Calculated properties

compound & space group & functional & result \\
\hline
AlCu & P21/m, monoclinic & PBEsol & unit cell volume (Z = 4) 108.6 Å³ \\
Zn3Al2Se6 & R3, rhombohedral & r2SCAN & volume of the conventional unit cell (hexagonal axes, 33 atoms) 790.0 Å³ \\
SnTaS2 & P63/mmc & vdW-DF3-opt2 & unit-cell volume (Z = 2) 166.7 Å³ \\
cubic CaZrO3 & - & vdW-DF2 & unit-cell volume 73.25 Å³; number of atoms in the cell 5 \\
ThMn2As2 & I4/mmm & r2SCAN & cell volume V (Z = 2) 194.1 Å³; volume per atom 19.41 Å³ \\
MnFeO2(OH) & I41/a, tetragonal & r2SCAN+U+rVV10 & unit-cell volume (Z = 16) 961.9 Å³ \\
Pb4HgBr8 & C2/m, monoclinic & r2SCAN+rVV10 & cell volume V 950.8 Å³; number of atoms in the cell 26; volume per atom 36.57 Å³ \\
Mo3N & R-3c, rhombohedral & r2SCAN & volume of the unit cell (hexagonal axes, Z = 6) 315.3 Å³ \\
ZrTaC2 & P4/mmm, tetragonal & PBEsol & unit cell volume 46.99 Å³; number of formula units Z 1 \\
La8Mg & I4/mmm, tetragonal & PBEsol & conventional cell volume 590.6 Å³; number of atoms in the cell 18; volume per atom 32.81 Å³ \\
Ba8Cr7ThF48 & R-3 & HSE06 & cell volume V (hexagonal axes) 2807 Å³; number of formula units Z 3; volume per atom 14.62 Å³ \\
In9GaPb2 & P4/mmm, tetragonal & PBEsol & unit-cell volume 311.4 Å³; number of atoms in the cell 12 \\